* InGe3N5 (space group Cc): r²SCAN volume per atom 13.3 Å³ per atom
* MgZn2S2Se (space group #44): r²SCAN calculated E_gap 2.68 eV
* Nb6GaSb (space group Pm-3): r²SCAN unscreened Drude ħω_p 3.44 eV, lowest plasmon frequency 19.48 eV, solar absorptance of an opaque sample 39 %, luminous transmittance T_lum for a 10 nm thin film 19 %, mean imaginary part of the interband dielectric function from 800 to 2500 nm 48
* GdAu (space group #63): r²SCAN main component Vzz of the EFG tensor at Gd 3.03 ×10²¹ V/m², ηQ(Gd) 0.99, Gd quadrupolar coupling constant CQ (absolute value) 93.1 MHz, max. NQR freq. (Gd) 53.6 MHz
* V6WRu5 (space group #65): r²SCAN volume per atom 13.6 Å³ per atom
* 66.7Al2O3–25MgO–8.3SiO2 glass (mol%): r2SCAN+rVV10 (remark: a learned potential made the glass) mass density ρm 3.07 g cm⁻³
* EuTiF6 (space group #225): r²SCAN ⟨V_Bader⟩(Eu) 18.5 Å^3, ⟨V_Bader⟩(Ti) 6.8 Å^3, ⟨V_Bader⟩(F) 17.0 Å^3
* Sc4CoRh2Au (space group #166): r²SCAN main component Vzz of the EFG tensor at Co 0.63 ×10²¹ V/m², ηQ(Co) 0.00, Co quadrupolar coupling constant CQ (absolute value) 6.44 MHz, max. NQR freq. (Co) 1.38 MHz, main component Vzz of the EFG tensor at Rh 0.55 ×10²¹ V/m², ηQ(Rh) 0.00